Simulation summary

Formula	Functional	Remark	Result
barium titanate (100) [Amm2] with a gallium arsenide (100) [F-43m] overlayer, fit 2	r2SCAN+rVV10 with HSE06 band edges	-	valence-band edge of the film above that of the substrate 2.79 eV; conduction-band edge of the film above that of the substrate 0.584 eV
lead sulfide (110) [Fm-3m] with a dicalcium silicate (100) [Pnma] overlayer	r2SCAN+rVV10 with HSE06 band edges	-	valence-band edge of the film above that of the substrate -3.17 eV; conduction-band edge of the film above that of the substrate 2.31 eV
R-3m Ba3As2O8(01-12) on Ia-3 La2O3(110)	r2SCAN+rVV10 with HSE06 band edges	-	valence-band edge of the film above that of the substrate -1.30 eV; conduction-band edge of the film above that of the substrate 0.05 eV
tellurium(10-10) [P3$_1$21] with a CdZnTe$_2$(001) [P-4m2] [zincblende (100)] overlayer	r2SCAN+rVV10 with HSE06 band edges	-	valence-band edge of the film above that of the substrate 0.02 eV; conduction-band edge of the film above that of the substrate 1.14 eV
lanthanum zirconate (110) [Fd-3m] with a molybdenum trioxide (100) [Pnma] overlayer	r2SCAN+rVV10 with HSE06 band edges	-	valence-band edge of the film above that of the substrate -1.87 eV; conduction-band edge of the film above that of the substrate -4.21 eV
tungsten diselenide (0001) [P6$_3$/mmc] with a KNdS$_2$(0001) [R-3m] overlayer	r2SCAN+rVV10 with HSE06 band edges	4f levels left out	valence-band edge of the film above that of the substrate 0.705 eV; conduction-band edge of the film above that of the substrate 2.36 eV
strontium peroxide (001) [I4/mmm] with a gallium nitride (10-10) [P6$_3$mc] overlayer	r2SCAN+rVV10 with HSE06 band edges	-	valence-band edge of the film above that of the substrate 1.13 eV; conduction-band edge of the film above that of the substrate -0.37 eV
lithium orthoniobate (100) [I-43m] with a bismuth indate (110) [Pna2$_1$] overlayer	r2SCAN+rVV10 with HSE06 band edges	-	valence-band edge of the film above that of the substrate 1.25 eV
magnesium heptaboride (010) [Imma] with a lanthanum scandate (001) [Pnma] overlayer	r2SCAN+rVV10 with HSE06 band edges	-	valence-band edge of the film above that of the substrate -2.32 eV; conduction-band edge of the film above that of the substrate 1.37 eV
barium zinc fluoride (010) [Cmc2$_1$] with a magnesium oxide (100) [Fm-3m] overlayer	r2SCAN+rVV10 with HSE06 band edges	-	valence-band edge of the film above that of the substrate 3.18 eV; conduction-band edge of the film above that of the substrate 2.71 eV
silicon carbide (110) [F-43m] with an indium arsenide (110) [F-43m] overlayer	r2SCAN+rVV10 with HSE06 band edges	-	valence-band edge of the film above that of the substrate 1.07 eV; conduction-band edge of the film above that of the substrate -0.86 eV
silver indium selenide (110) [I-42d] with a silver aluminum telluride (110) [I-42d] overlayer	HSE06 hybrid DFT	not checked against measurements	valence-band edge of the film above that of the substrate 0.42 eV; conduction-band edge of the film above that of the substrate 1.49 eV